formula; symmetry; system; method; result
Au3Cu12Pd; P4/mmm; -; DFT (r2SCAN); Fermi-level density of states g(E_F) in the presence of SOC 0.23 per eV per atom
Nb11Ta; Immm; +0.5% biaxial strain in the (010) plane; DFT-PBEsol; average volume per atom 17.5 Å³/atom
LiHgPO4; I-4; -; DFT (r2SCAN); "formation energy relative to the convex hull 23 meV/atom; atomization energy per atom 4.32 eV per atom; density ρ 5.29 g/cc; spin-orbit-corrected formation energy per atom -1.913 eV per atom"
Y6Ge3S14; P3; -; r2SCAN shifted to the HSE06 gap; "calculated E_onset − E_g 0.14 eV; optical absorption edge at 10 μm⁻¹ (direct transitions only) 2.78 eV; direct contribution to the absorption coefficient at 589 nm 0.00 per μm; theoretical maximum power conversion efficiency of a 0.5 μm thick solar cell from direct absorption 17.4 %"
CoLaSi; P4/nmm; -; DFT-PBEsol; lowest Γ-point phonon frequency excluding acoustic modes (imaginary reported as negative) 100.1 cm^-1
Sr2GeTe4; P21/m; -; r2SCAN+rVV10; "formation energy relative to the convex hull 73 meV/atom; atomization energy per atom 3.68 eV per atom; density ρ 5.17 g/cc; spin-orbit-corrected formation energy per atom -1.108 eV per atom"
ScCe2Cs2S6; C2/m; -; r2SCAN+rVV10; "occupation n_3p per S atom 4.8; occupied S 3p band center relative to the Fermi level -2.48 eV"
Cs3MoSe3; C2/m; -; r2SCAN+rVV10; "occupation n_5p per Cs atom 6.0; VBM-referenced center of mass of the occupied Cs 5p partial DOS -8.99 eV; occupation n_4d per Mo atom 5.0; VBM-referenced center of mass of the occupied Mo 4d partial DOS -2.38 eV; occupation n_4p per Se atom 5.0; VBM-referenced center of mass of the occupied Se 4p partial DOS -2.18 eV"
MnNb; Pm-3m; -; DFT (r2SCAN); "bare Drude plasma energy 5.20 eV; first (lowest) plasmon energy 11.10 eV; solar absorptance of an opaque sample 40 %; visible light transmittance of a 10 nm film 8 %; average interband ε₂ between 800 and 2500 nm 17"
NpBaTlS4; I4mm; -; r2SCAN+rVV10; "occupation n_6s per Tl atom 1.9; VBM-referenced center of mass of the occupied Tl 6s partial DOS -4.20 eV; occupation n_6p per Tl atom 0.8; occupation n_5p per Ba atom 6.0; VBM-referenced center of mass of the occupied Ba 5p partial DOS -12.78 eV; occupation n_6d per Np atom 2.7"
Zn7PbS7Se; P3m1; -; hybrid DFT (HSE06); calculated energy gap 1.15 eV
Ga9Rh3Eu2; Cmcm; -; DFT (r2SCAN); "EFG tensor eigenvalue V_zz for Eu -1.79 ×10²¹ V/m²; europium electric field gradient (EFG) asymmetry parameter 0.39; modulus of the europium nuclear quadrupole coupling e²Qq/h 39.1 MHz; maximum europium nuclear quadrupole resonance (NQR) frequency 11.4 MHz"